DFT results

Q: What does DFT-HSE06 give for M-type lutetium tantalate?
A: The calculated direct band gap is 5.90 eV, the calculated E_gap with SO coupling is 5.74 eV and the calculated minimum direct band gap with spin-orbit coupling is 5.88 eV.

Q: What does DFT-HSE06 give for C₄H₁₆B₁₀ (C2/c)?
A: The calculated direct band gap is 7.10 eV and the calculated E_gap with SO coupling is 7.10 eV.

Task: estimate the DFT-HSE06 result for CaSn₂S₅ (Pmmn).
Answer: calculated direct band gap 2.20 eV, calculated E_gap with SO coupling 2.19 eV and calculated minimum direct band gap with spin-orbit coupling 2.19 eV

Task: estimate the r2SCAN+U result for NaCeTi₂O₆ (Pmn2₁).
Answer: calculated direct band gap 0.73 eV

Q: What does B3LYP give for Ba₂CuTeO₆ (C2/m) (remark: it relaxed far from the starting structure)?
A: The calculated direct band gap is 3.53 eV.

Task: estimate the DFT-HSE06 result for BaLa₂(TeO₆)(O₂) (P1̄).
Answer: calculated direct band gap 4.46 eV, calculated E_gap with SO coupling 4.27 eV and calculated minimum direct band gap with spin-orbit coupling 4.46 eV

Task: estimate the DFT-HSE06 result for CaGa2VO6 (C2/c).
Answer: calculated direct band gap 3.29 eV

Task: estimate the DFT-HSE06 result for Ag₂GaBSe₄ (I4̄).
Answer: calculated direct band gap 1.94 eV, calculated E_gap with SO coupling 1.88 eV, mass density 5.76 g/cm3 and formation energy with respect to competing phases 25 meV per atom

Task: estimate the DFT-HSE06 result for K₂Mn₂Si₃O₉ (Pc).
Answer: calculated direct band gap 4.05 eV

Q: What does DFT-HSE06 give for Ta₂PdSe₂S₄ (C2/m)?
A: The calculated direct band gap is 0.64 eV, the calculated E_gap with SO coupling is 0.41 eV and the calculated minimum direct band gap with spin-orbit coupling is 0.65 eV.

Experiment gives Cs2SnP2Se6 (P21/c) a band gap of 2.06 eV (monoclinic).
Q: What does G0W0@r2SCAN, plus r2SCAN's shift by spin-orbit coupling give for Cs₂SnP₂Se₆ (P2₁/c) (geometry from r2SCAN plus rVV10 nonlocal correlation)?
A: The calculated direct band gap is 3.28 eV.

Q: What does DFT-HSE06 give for MgBe2As2 (P-3m1)?
A: The calculated direct band gap is 3.14 eV, the calculated E_gap with SO coupling is 0.84 eV and the calculated minimum direct band gap with spin-orbit coupling is 3.03 eV.